DFT results

* As2O5 (P41212), Mo on As's site, site 4a at 0.1 0.1 0, in equilibrium with the phases into which the crystal would decompose: r2SCAN with HSE06 band edges defect formation energy at the valence band maximum (q = +1) -1.63 eV, defect formation energy at the valence band maximum (q = 0) 1.03 eV, defect formation energy at the valence band maximum (q = -1) 4.77 eV
* As₂Se₃ (Pnma, #62), antisite As on the Se sublattice, 4c site at fractional coordinates (0.21, 0.25, 0.31), growth optimized for forming this defect: r2SCAN+rVV10 with HSE06 band edges (remark: The perfect crystal gains by a distortion that a defect or a carrier set off in another calculation, so it is probably unstable at 0 K, and these numbers are for the undistorted form) defect formation energy at the valence band maximum (q = 0) 1.24 eV, defect formation energy at the valence band maximum (q = -1) 1.25 eV
* N₂O₂Pt (R3̄m, #166), O-site vacancy, assuming phase equilibrium with the bulk decomposition products: r2SCAN+rVV10 with HSE06 band edges defect formation energy at the valence band maximum (q = 0) 1.46 eV, defect formation energy at the valence band maximum (q = -1) 3.78 eV, defect formation energy at the valence band maximum (q = -2) 7.09 eV
* Cl₂Hg₃Se₂ (I2₁3, #199), antisite Hg on the Se sublattice, in the growth environment that most promotes this defect: r2SCAN+rVV10 with HSE06 band edges defect formation energy at the valence band maximum (q = +2) -2.05 eV, defect formation energy at the valence band maximum (q = +1) -0.26 eV, defect formation energy at the valence band maximum (q = 0) 1.17 eV, defect formation energy at the valence band maximum (q = -1) 3.96 eV, defect formation energy at the valence band maximum (q = -2) 6.33 eV, defect formation energy at the valence band maximum (q = -3) 9.39 eV
* Mg3(BO3)2 (Pnnm), B vacancy, in the growth that favours it most: r2SCAN with HSE06 band edges (remark: further charges may be stable) defect formation energy at the valence band maximum (q = +2) 1.54 eV, defect formation energy at the valence band maximum (q = +1) 1.84 eV, defect formation energy at the valence band maximum (q = 0) 4.42 eV, defect formation energy at the valence band maximum (q = -1) 6.86 eV, defect formation energy at the valence band maximum (q = -2) 10.35 eV, defect formation energy at the valence band maximum (q = -3) 15.12 eV
* MoO₆Te (R3̄, #148), F substituting for O, assuming phase equilibrium with the bulk decomposition products: r2SCAN with HSE06 band edges defect formation energy at the valence band maximum (q = +1) -2.15 eV, defect formation energy at the valence band maximum (q = -1) 3.26 eV
* Tl3BS3 (P21/m), interstitial S, in the growth that favours it most: r2SCAN with HSE06 band edges (remark: further charges may be stable) defect formation energy at the valence band maximum (q = 0) 0.52 eV, defect formation energy at the valence band maximum (q = -1) 2.18 eV, defect formation energy at the valence band maximum (q = -2) 2.71 eV
* Cd₂SSe (P4̄m2, #115), antisite S on the Se sublattice, in the growth environment that most promotes this defect: r2SCAN+rVV10 with HSE06 band edges defect formation energy at the valence band maximum (q = +2) 0.88 eV, defect formation energy at the valence band maximum (q = 0) -0.04 eV
* monoclinic Ag₂CO₃, O interstitial, assuming phase equilibrium with the bulk decomposition products: r2SCAN with HSE06 band edges defect formation energy at the valence band maximum (q = -2) 4.31 eV
* MgN₅O₂P₃Sr (P2₁/c, #14), F substituting for O, at (0.28, 0.55, 0.45), Wyckoff 4e, for the growth condition that minimizes the defect's E_f: r2SCAN with HSE06 band edges defect formation energy at the valence band maximum (q = 0) 2.27 eV, defect formation energy at the valence band maximum (q = -1) 5.10 eV
* orthorhombic perovskite CaF₃K, Ba substituting for K, in the growth environment that most promotes this defect: r2SCAN with HSE06 band edges (remark: further charges may be stable) defect formation energy at the valence band maximum (q = +1) -6.87 eV, defect formation energy at the valence band maximum (q = -1) 11.00 eV
* F₂Sr₂Te (I4/mmm, #139), antisite F on the Te sublattice, in the growth environment that most promotes this defect: r2SCAN with HSE06 band edges defect formation energy at the valence band maximum (q = +1) -1.09 eV, defect formation energy at the valence band maximum (q = 0) 1.13 eV, defect formation energy at the valence band maximum (q = -1) 4.09 eV